First-principles data

[r2SCAN with HSE06 band edges] MgSiAsP [I212121], Li on Mg's site, in the growth that favours it most: E_form at the VBM (q = +1) = 1.45 eV, E_form at the VBM (q = 0) = 1.37 eV, E_form at the VBM (q = -1) = 1.51 eV
[r2SCAN with HSE06 band edges] TbHo3S6 [P21/m, #11], interstitial S (S_{i}), in the growth that favours it most (remark: further charges may be stable): E_form at the VBM (q = 0) = 1.28 eV, E_form at the VBM (q = -1) = 3.61 eV, E_form at the VBM (q = -2) = 5.41 eV
[r2SCAN with HSE06 band edges] AlSnSbO6 [P-31c], Sn on Sb's site, in the growth that favours it most (remark: further charges may be stable): E_form at the VBM (q = 0) = 2.17 eV, E_form at the VBM (q = -1) = 3.55 eV
[r2SCAN with HSE06 band edges] La(CN2)Cl [P21/m, #11], substitutional S impurity at the N site (S_{N}), site 2e at 0.12 0.25 0.88, in equilibrium with the phases into which the crystal would decompose: E_form at the VBM (q = +1) = 0.93 eV, E_form at the VBM (q = 0) = 4.06 eV, E_form at the VBM (q = -1) = 6.91 eV
[r2SCAN with HSE06 band edges] triclinic WO3 [P-1, #2], substitutional F impurity at the O site (F_{O}), site 2i at 0.28 0.26 0.73, in the growth that favours it most (remark: further charges may be stable): E_form at the VBM (q = +1) = -2.87 eV
[r2SCAN+rVV10 with HSE06 band edges] B1 PbS, interstitial Ta atom (Ta_{i}), in the growth that favours it most (remark: further charges may be stable): E_form at the VBM (q = +5) = 0.58 eV, E_form at the VBM (q = +4) = 1.36 eV, E_form at the VBM (q = +3) = 2.15 eV, E_form at the VBM (q = +2) = 2.95 eV, E_form at the VBM (q = +1) = 3.75 eV, E_form at the VBM (q = 0) = 4.55 eV
[r2SCAN with HSE06 band edges] rhombohedral perovskite BiAlO3, substitutional N impurity at the O site (N_{O}), in the growth that favours it most: E_form at the VBM (q = +3) = 0.86 eV, E_form at the VBM (q = +2) = 1.85 eV, E_form at the VBM (q = 0) = 3.79 eV, E_form at the VBM (q = -1) = 5.40 eV
[r2SCAN with HSE06 band edges] kesterite Ag2ZnSnS4, Zn monovacancy (V_{Zn}), in the growth that favours it most: E_form at the VBM (q = +2) = 1.63 eV, E_form at the VBM (q = 0) = 1.58 eV, E_form at the VBM (q = -2) = 2.99 eV
[r2SCAN+rVV10 with HSE06 band edges] InGa3As4 [P-43m], O on As's site, in the growth that favours it most: E_form at the VBM (q = +1) = 1.47 eV, E_form at the VBM (q = 0) = 2.33 eV, E_form at the VBM (q = -1) = 2.85 eV
[r2SCAN+rVV10 with HSE06 band edges] CdSbP [C2, #5], P monovacancy (V_{P}), in the growth that favours it most: E_form at the VBM (q = +1) = 0.69 eV, E_form at the VBM (q = 0) = 1.39 eV, E_form at the VBM (q = -1) = 2.45 eV
[r2SCAN+rVV10 with HSE06 band edges] AgBiP2S6 [P-1], S vacancy, site 2i at 0.18 0.82 0.08, in the growth that favours it most (remark: further charges may be stable): E_form at the VBM (q = +2) = -0.10 eV, E_form at the VBM (q = 0) = 0.87 eV, E_form at the VBM (q = -1) = 2.64 eV, E_form at the VBM (q = -2) = 4.05 eV
[r2SCAN+rVV10 with HSE06 band edges] tetragonal BiOCl [P4/nmm, #129], O monovacancy (V_{O}), in the growth that favours it most (remark: further charges may be stable): E_form at the VBM (q = +2) = -3.43 eV, E_form at the VBM (q = +1) = -0.90 eV, E_form at the VBM (q = 0) = 1.44 eV, E_form at the VBM (q = -1) = 5.17 eV, E_form at the VBM (q = -2) = 8.93 eV, E_form at the VBM (q = -3) = 12.72 eV
[r2SCAN with HSE06 band edges] LaTa3O9 [C2/m, #12], substitutional Zr impurity at the La site (Zr_{La}), in the growth that favours it most (remark: further charges may be stable): E_form at the VBM (q = +1) = -1.78 eV, E_form at the VBM (q = 0) = 2.01 eV
[r2SCAN with HSE06 band edges] ordered Cu3Ta0.5Nb0.5Se4 [F-43m, #216], Se monovacancy (V_{Se}), site 16e at 0.62 0.62 0.62, in the growth that favours it most: E_form at the VBM (q = +2) = 2.59 eV, E_form at the VBM (q = +1) = 2.20 eV, E_form at the VBM (q = 0) = 3.13 eV, E_form at the VBM (q = -1) = 5.16 eV, E_form at the VBM (q = -2) = 7.91 eV
[r2SCAN+rVV10 with HSE06 band edges] ordered Mg0.25Cd0.75Te [I-42m, #121], substitutional F impurity at the Te site (F_{Te}), in the growth that favours it most: E_form at the VBM (q = +1) = 1.15 eV, E_form at the VBM (q = 0) = 2.95 eV, E_form at the VBM (q = -1) = 3.86 eV, E_form at the VBM (q = -2) = 6.47 eV
[r2SCAN with HSE06 band edges] rh-In2O3, interstitial O (O_{i}), in the growth that favours it most: E_form at the VBM (q = +2) = 1.48 eV, E_form at the VBM (q = +1) = 1.93 eV, E_form at the VBM (q = 0) = 2.99 eV, E_form at the VBM (q = -1) = 5.98 eV, E_form at the VBM (q = -2) = 8.68 eV
[r2SCAN with HSE06 band edges] BaAl4S7 [Pmn21, #31], Al monovacancy (V_{Al}), site 4b at 0.25 0.18 0.42, in the growth that favours it most: E_form at the VBM (q = -3) = 7.56 eV
[r2SCAN with HSE06 band edges] ordered Sc0.125Al0.875N [Cm, #8], N monovacancy (V_{N}), site 2a at 0.76 0 0.65, in the growth that favours it most (remark: further charges may be stable): E_form at the VBM (q = -3) = 17.35 eV
[r2SCAN+rVV10 with HSE06 band edges] Cu2MgGeTe4 [I-42m, #121], Cu-on-Mg antisite defect (Cu_{Mg}), in the growth that favours it most: E_form at the VBM (q = 0) = 0.38 eV, E_form at the VBM (q = -1) = 0.42 eV
[r2SCAN with HSE06 band edges] CaGa2As2 [P63/mmc], Si on As's site, in the growth that favours it most: E_form at the VBM (q = 0) = 0.17 eV, E_form at the VBM (q = -1) = 0.18 eV
[r2SCAN with HSE06 band edges] Cu2CdSiSe2S2 [C2, #5], Si monovacancy (V_{Si}), in the growth that favours it most: E_form at the VBM (q = +1) = 3.43 eV, E_form at the VBM (q = -4) = 9.27 eV
[r2SCAN with HSE06 band edges] ordered Cd0.5Zn0.5S [Pmc21, #26], Cd monovacancy (V_{Cd}), in the growth that favours it most (remark: further charges may be stable): E_form at the VBM (q = +4) = 1.88 eV, E_form at the VBM (q = +2) = 1.18 eV, E_form at the VBM (q = 0) = 2.55 eV, E_form at the VBM (q = -1) = 3.20 eV, E_form at the VBM (q = -2) = 4.36 eV
[r2SCAN with HSE06 band edges] LaYZn2As2O2 [P4mm, #99], substitutional Zr impurity at the La site (Zr_{La}), in the growth that favours it most: E_form at the VBM (q = +1) = -0.11 eV
[r2SCAN with HSE06 band edges] Ag6SiO4(SeO4) [I41/amd], Ag vacancy, site 8e at 0 0.25 0.11, in equilibrium with the phases into which the crystal would decompose: E_form at the VBM (q = 0) = 1.38 eV, E_form at the VBM (q = -1) = 1.44 eV